DFT results

With r²SCAN, we obtain for Zr3Pt2RhZn3 (space group P-62m) a formation energy of -0.82 eV/atom.